First-principles data

La3Cu2Sn3 (Cmcm) | r2SCAN, for the best-conducting or the mean polarisation (remark: above a zero of ε1 at 0.64 eV that is too damped to count) | E_pl of the lowest plasmon mode (best-conducting or average polarization): 12.73 eV